Simulation summary

1. calcium yttrium gold telluride (CaYAuTe<sub>3</sub>) (P2<sub>1</sub>/m, #11): r²SCAN+rVV10 maximum phonon frequency 202 cm^-1, highest zone-center longitudinal optical phonon frequency 201 cm^-1, first moment of the normalized phonon density of states 105 cm^-1, Debye temperature from the mean phonon frequency 201 K, width of the largest phonon bandgap 0 cm^-1, zero-point energy 19.5 meV atom⁻¹
2. titanium phosphide (Ti<sub>4</sub>P<sub>3</sub>) (I-43d, #220): r²SCAN maximum phonon frequency 403 cm^-1, first moment of the normalized phonon density of states 256 cm^-1, Debye temperature from the mean phonon frequency 491 K, width of the largest phonon bandgap 56 cm^-1, zero-point energy 47.6 meV atom⁻¹, heat capacity per unit mass at constant volume and 298 K 0.536 J/(g K)
3. lanarkite-type Pb<sub>2</sub>O<sub>5</sub>Se: r²SCAN maximum phonon frequency 892 cm^-1, highest zone-center longitudinal optical phonon frequency 891 cm^-1, first moment of the normalized phonon density of states 305 cm^-1, Debye temperature from the mean phonon frequency 585 K, width of the largest phonon bandgap 338 cm^-1, zero-point energy 56.7 meV atom⁻¹
4. lithium neodymium titanium oxide (LiNdTiO<sub>4</sub>) (P4/nmm, #129): r²SCAN maximum phonon frequency 883 cm^-1, highest zone-center longitudinal optical phonon frequency 883 cm^-1, first moment of the normalized phonon density of states 361 cm^-1, Debye temperature from the mean phonon frequency 693 K, width of the largest phonon bandgap 0 cm^-1, zero-point energy 67.2 meV atom⁻¹